Simulation summary

| Compound | Space group | Case | experiment | Method | Calculated band gap [eV] |
|---|---|---|---|---|---|
| MgZnO₂ | I4̄2d, no. 122 | +1.5% (001) biaxial strain | Mg0.5Zn0.5O (alloy): band gap 4.5 eV (film) | HSE06 | 3.64 |
| CuCrTaO₆ | P4₂nm, no. 102 | - | - | HSE06 | 1.39 |
| Sc₂Rh₄Zn₂B | I4/mmm, no. 139 | - | - | HSE06 | 0.00 |
| Hf2NbCN2 | I4mm | - | - | r²SCAN+D3(BJ)-ATM+SOC | 0.00 |
| Heusler ScCu₂In | - | +2% (001) biaxial strain | - | HSE06 | 0.00 |
| C3H11N11O3 | P-1 | - | - | HSE06 | 4.34 |
| Ba₂Nb₂O₇ | C2/m, no. 12 | +1.5% uniaxial strain parallel to [010] | - | evGW0@r²SCAN | 5.97 |
| BaCuSeF | P4/nmm, no. 129 | - | band gap 3.0 eV (P4/nmm, 298 K, bulk, undoped) | B3LYP | 2.79 |